Computed values

[r2SCAN meta-GGA] alpha-Sm2S3 [Pnma]: enthalpy of formation = -2.40 eV per atom [experimental value: Sm2S3 (phase not stated): formation enthalpy -1058 kJ/mol (298.15 K)]
[r2SCAN meta-GGA] Cs₂KGa₃F₁₂ [R3̄m]: E above hull = 0.0 meV/atom, cohesive energy = 4.22 eV per atom, mass density = 4.23 g/cm^3
[r2SCAN with HSE06 band edges] CaAl₄S₇ [Pmn2₁], Al self-interstitial (Alᵢ) (remark: further charges may be stable): (3+/2+) charge transition level above the VBM = 0.90 eV, (3+/2+) charge transition level below the CBM = 3.62 eV, (2+/+) charge transition level above the VBM = 2.26 eV, (2+/+) charge transition level below the CBM = 2.26 eV, (+/−) charge transition level above the VBM = 3.78 eV, (+/−) charge transition level below the CBM = 0.74 eV
[r2SCAN meta-GGA] TaNiRuPd [Pmmm] (remark: metallic, and in good metals electrons carry most of the heat): bulk modulus divided by modulus of rigidity = 2.10, longitudinal speed of sound = 5.55 km/s, transverse speed of sound = 3.00 km/s, average sound speed v_avg = 3.35 km/s, Debye temperature = 414 K, theoretical minimum κL = 1.1 W m-1 K-1
[MACE-MPA-0 (machine-learned potential)] FeCo₃Pt₄ [I4/mmm], neutral Co antisite on the Fe site (CoFe), 32-atom supercell, elemental reference states: ΔEf = 0.40 eV
[r2SCAN meta-GGA] BaPd₃In₂ [P6/mmm] (remark: metallic, and in good metals electrons carry most of the heat): bulk modulus divided by modulus of rigidity = 2.21, longitudinal speed of sound = 4.02 km/s, transverse speed of sound = 2.13 km/s, average sound speed v_avg = 2.38 km/s, Debye temperature = 253 K, theoretical minimum κL = 0.59 W m-1 K-1
[r2SCAN meta-GGA] hilgardite-1A (Ca2B5O9Cl·H2O) [P1] (remark: signs depend on the cell's orientation): 51 component of the linear electro-optic tensor r = -2.57 pm/V, 61 component of the linear electro-optic tensor r = -1.56 pm/V, 13 component of the linear electro-optic tensor r = -1.16 pm/V, 42 component of the linear electro-optic tensor r = -0.91 pm/V, 11 component of the linear electro-optic tensor r = -0.87 pm/V, 23 component of the linear electro-optic tensor r = -0.82 pm/V
[r2SCAN meta-GGA] LaMnCo₂ [R3̄m]: maximum spin moment within an atomic sphere = 3.51 μB
[r2SCAN+rVV10] orthorhombic CuSe₂(010) covered by hexagonal Zr(101̄1): work of separation W_sep = 4.22 J/m2, shortest nearest-neighbour distance across the interface = 2.60 angstrom, Φ(film) − Φ(substrate) = -1.18 eV
[r2SCAN+U] Rb₂KPuBr₆ [P2₁/c]: magnitude of the spin contribution to the plutonium magnetic moment in the presence of SOC = 4.64 μB, total ms (with SOC) = 4.85 μB per formula unit
[r2SCAN meta-GGA] (0 1 0) β-Ca₂SiO₄ surface: surface energy γ = 1.00 J/m2
[PBEsol+DMFT at 600 K] LuNiO2 [P63/mcm], double counting: following, bands: pbesol, kelvin: 600: share of a single magnetic ion species in the poorer gap edge's states by dynamical mean field theory (DMFT) = 75 %
[HSE06 hybrid DFT] Zr₃O₃N₂ [Cmcm], Al-on-Zr substitution (AlZr), on the 4c site with fractional coordinates (0, 0.19, 0.25) (remark: further charges may be stable): (0/−) charge transition level above the VBM = 0.59 eV, (0/−) charge transition level below the CBM = 3.49 eV
[optB88-vdW] AuRhTe₂ [R3̄m]: electronic DOS in a window of about ±0.2 eV centered on the Fermi energy = 0.253 states/eV per atom, average Fermi velocity = 3.767 10⁵ m/s
[r2SCAN meta-GGA] Sc₄GaTe₃ [P2/c]: magnetic moment per atom = 0.00 μB/atom
[r2SCAN meta-GGA] Mg₂FeB₆ [Pbam]: mean Mg Bader volume = 4.8 Å³, mean Fe Bader volume = 10.0 Å³, mean B Bader volume = 9.9 Å³
[HSEsol] W4Mo3 [C2/m], (110) surface, 8.6 Å film: electronic DOS in a window of about ±0.2 eV centered on the Fermi energy = 0.580 states/eV per atom
[PBE0] CaF2 [Fm-3m], Y on Ca's site next to interstitial H (remark: the host may rearrange around Y_Ca–H_i(-1); the host may rearrange around Y_Ca–H_i(-2)): (−/2−) charge transition level above the VBM = 9.81 eV
[r2SCAN meta-GGA] In₂GaN₃ [P3̄m1]: cell parameter a = 3.196 angstrom, unit cell dimension c = 7.856 angstrom, mass density = 8.158 g/cm^3, avg. NN distance rNN = 2.240 angstrom, shortest In–neighbor distance in the first coordination shell = 2.297 angstrom, largest In–ligand distance in the first coordination shell = 2.313 angstrom
[r2SCAN meta-GGA] crystalline PtRh on amorphous Al2O3 with 7 O/nm² between them (remark: a learned potential made the glass): work function of the separated electrode = 6.336 eV, rigid work of separation = 1.537 J/m2
[r2SCAN with HSE06 band edges] Cu₂MgSiS₄ [I4̄2m], N-on-S substitution (NS), in the growth regime where the defect forms most readily (remark: further charges may be stable): formation energy at the VBM for charge state 0 = 2.52 eV, formation energy at the VBM for charge state -1 = 3.29 eV
[r2SCAN with HSE06 band edges] normal spinel MgAl₂O₄, F-on-O substitution (FO) (remark: further charges may be stable): (+/−) charge transition level above the VBM = 6.96 eV, (+/−) charge transition level below the CBM = 0.22 eV
[PET-OMat-S (machine-learned potential)] Sr₂PCl [R3̄m]: minimum optical phonon frequency ω_min at the Γ point (imaginary modes negative) = 77.06 cm-1
[r2SCAN meta-GGA] PrPtAl [Pnma]: u_rms(Pr) along a at 298 K = 0.089 angstrom, b-axis RMS displacement of Pr at 298 K = 0.089 angstrom, root mean square atomic displacement (Pr, ∥ c, 298 K) = 0.090 angstrom, u_rms(Pt) along a at 298 K = 0.089 angstrom, b-axis RMS displacement of Pt at 298 K = 0.083 angstrom, root mean square atomic displacement (Pt, ∥ c, 298 K) = 0.094 angstrom